DFT (r2SCAN) run on Cd5Se4S [P3m1] finished: volume = 28.1 Å³/atom
DFT (r2SCAN) run on Y2MnIr3P4 (yttrium manganese iridium phosphide) [P-4m2] finished: volume = 16.2 Å³/atom
DFT (r2SCAN) run on Zr2MnPt3Si4 (zirconium manganese platinum silicide) [P-4m2] finished: volume = 15.9 Å³/atom
r2SCAN+SOC run on InB3N2Sb2 [P-4m2] finished: volume = 14.2 Å³/atom
DFT (r2SCAN) run on RbKGaF5 (rubidium potassium gallium fluoride) [Pmmm] finished: volume = 17.8 Å³/atom
DFT (r2SCAN) run on Sr2Gd2Lu2NiTe5 [Cm] finished: volume = 31.3 Å³/atom
BEEF-vdW run on AuSbSe [C2/m], under an applied pressure of 4 GPa finished: volume = 25.0 Å³/atom
PBE+U run on intermetallic EuOsGa3 [Pm-3m] finished: volume = 18.9 Å³/atom
DFT (r2SCAN) run on CuIn3P2S2 [P-4m2] finished: volume = 23.4 Å³/atom
DFT (r2SCAN) run on intermetallic CoIr5Ga6 [Cmmm] finished: volume = 13.6 Å³/atom
DFT (r2SCAN) run on Nb2SeSBr2 [Imm2] finished: volume = 23.5 Å³/atom
DFT (r2SCAN) run on CoPSe [Pbca] finished: volume = 14.7 Å³/atom